## MgPbCdSnTe4 in P2/m
WC results
calculated energy band gap: 0.00 eV

## Y₃O₃Se in No. 148
r²SCAN results
principal EFG component Vzz at the Se site: 3.39 ×10²¹ V/m²
asymmetry parameter of the electric field gradient at Se: 0.00

## LaTcRhSi₂ in No. 119
r²SCAN results
volume: 18.1 Å^3/atom

## MnNiAs4 in P2/m
r²SCAN results
plasma energy: 3.65 eV
root-mean-square Fermi velocity: 4.75 ×10⁵ m/s
ρ·λ: 19.2 ×10⁻¹⁶ Ω m²
minimum plasma energy ħω_p: 2.54 eV
largest intraband plasma frequency: 4.60 eV
electrical resistivity times electron mean free path (ρ·λ) for transport along the best axis: 13.3 ×10⁻¹⁶ Ω m²

## strontium mononitride in No. 12
r²SCAN results
electron DOS mass mde: 2.3 m_e
CB effective density of states at 300 K: 8.8e+19 cm⁻³
energy offset of the next same-spin conduction band: 0.60 eV
mh: 2.4 m_e
hole density-of-states effective mass: 3.7 m_e
effective density of states at the valence band edge at 300 K: 1.8e+20 cm⁻³

## PbBe₇S₅Se₃ in No. 156
HSE results
formation energy per atom: -0.92 eV/atom

## defect chalcopyrite HgAl₂Te₄, at 600 K
r2SCAN+rVV10 results
cutoff frequency for 50% of the phonon heat transport: 21 cm-1
cutoff frequency for 90% of the phonon heat transport: 67 cm-1

## CsLiCu₂Cl₄ in No. 23
r2SCAN+rVV10 results
energy separation ΔE to the next valence band: 0.75 eV